Computed values

* In3Ga2AlSb6 (space group P-4m2, #115): DFT (PBEsol) conventional cell volume 380.1 Å³, number of atoms in the cell 12
* CsZnP (space group Cmce, #64): r²SCAN+rVV10 conventional cell volume 708.2 Å³, number of atoms in the cell 24
* Sc3SnC (space group Pm-3m, #221): DFT (PBE) conventional cell volume (Z = 1) 93.05 Å³
* NbCo3 (space group P63mc): DFT (PBEsol) conventional cell volume 284.4 Å³, number of atoms in the cell 24, volume per atom 11.85 Å³
* samarium metaborate (space group C2/c, #15): DFT (r2SCAN) conventional cell volume 396.4 Å³, number of formula units Z 4
* SrRuTeO6 (space group P312, #149): DFT (r2SCAN) conventional cell volume (9 atoms) 127.5 Å³
* Co5H (space group I4/m, #87): DFT (PBE) conventional cell volume (12 atoms) 112.8 Å³
* MgPt5Ge (space group P4/mmm, #123): DFT (r2SCAN) conventional cell volume (Z = 1) 110.9 Å³
* InGa4P4Sb (space group R3m, #160): PET-OMAD-S (machine-learned potential) conventional cell volume (hexagonal axes) 680.5 Å³, number of formula units Z 3
* InB2N2P (space group I-4m2, #119): DFT (PBEsol) conventional cell volume 127.9 Å³, number of atoms in the cell 12
* BaPt3GeSb (space group Cmcm): DFT (r2SCAN) conventional cell volume (Z = 4) 601.0 Å³
* V2MoAu (space group P4/mmm, #123): HSEsol conventional cell volume 57.32 Å³, number of atoms in the cell 4
* Sn4Se7S (space group P1, #1): DFT (LDA) conventional cell volume 339.1 Å³, number of atoms in the cell 12
* orthorhombic barium iodide (space group Pnma, #62): DFT (r2SCAN) conventional cell volume 518.6 Å³, number of formula units Z 4
* PbZnSnS3 (space group P3m1, #156): MACE-MPA-0 (machine-learned potential) (remark: doubtful: it relaxed to a cell whose proportions differ from the given one's by over 8%) conventional cell volume 151.8 Å³, number of atoms in the cell 6
* In3Ga2P5 (space group Imm2, #44): PET-MAD-S 1.6 (machine-learned potential) conventional cell volume 468.0 Å³, number of atoms in the cell 20, volume per atom 23.40 Å³
* MgInGe (space group F-43m, #216): DFT (LDA) conventional cell volume 278.5 Å³, number of atoms in the cell 12
* SnGe2C2 (space group Imm2, #44): DFT (r2SCAN) conventional cell volume (20 atoms) 323.2 Å³
* Zn3CoN (space group P4/mmm): DFT (PBEsol) conventional cell volume 61.43 Å³, number of formula units Z 1, volume per atom 12.29 Å³
* Ag2Ga4Al (space group R-3m, #166): DFT (r2SCAN) conventional cell volume (hexagonal axes, 21 atoms) 362.5 Å³
* NaUSb2S6 (space group R3): r²SCAN+rVV10 conventional cell volume (hexagonal axes, 30 atoms) 783.3 Å³
* InAl2N3 (space group Cc, #9): DFT (PBEsol) conventional cell volume 286.1 Å³, number of atoms in the cell 24
* CdHgSSe (space group P3m1, #156): Stillinger-Weber (force field) conventional cell volume (4 atoms) 105.5 Å³, volume per atom 26.37 Å³
* CuPt-ordered Ga2PAs: r²SCAN+D3(BJ) conventional cell volume (hexagonal axes) 256.9 Å³, number of formula units Z 3, volume per atom 21.41 Å³